DFT results

Formula; Symmetry; Theory; Result
HfBa2S2Te2; No. 139; DFT (PBEsol); unit cell volume (14 atoms) 420.8 Å³
RuCaB; No. 129; DFT (r2SCAN); "unit cell volume (6 atoms) 128.3 Å³; volume per atom 21.39 Å³"
CdYCsSe3; No. 63; HSE06+D3; "unit cell volume 713.3 Å³; number of formula units Z 4"
Ti2CaPbO6; No. 123; DFT (r2SCAN); "unit cell volume 118.5 Å³; number of atoms in the cell 10; volume per atom 11.85 Å³"